Simulation summary

PET-OMat-S (machine-learned potential) gives As substituting for S (next to 5 Pb and 1 Sn) in Pb3Sn2S3Te2 (Cm) (1 in 9) a substitutional energy of 1.15 eV.